Calculated properties

According to r2SCAN+rVV10, V3S2 [I4/mmm] has an energy above the ground-state hull of 211 meV per atom, a cohesive energy of the solid of 5.05 eV per atom, an electronic DOS g(E_F) of 0.61 per eV per atom, a γ_bare of 7.15 mJ/(mol K²) and a theoretical density of 4.83 g cm⁻³.

According to r²SCAN, La2Ir4Ga3Sn [P-4m2] has an energy above the ground-state hull of 14 meV per atom, a cohesive energy of the solid of 5.59 eV per atom, an electronic DOS g(E_F) of 0.51 per eV per atom, a γ_bare of 12.0 mJ/(mol K²), a theoretical density of 11.6 g cm⁻³ and an E_form (SOC) of -0.762 eV per atom.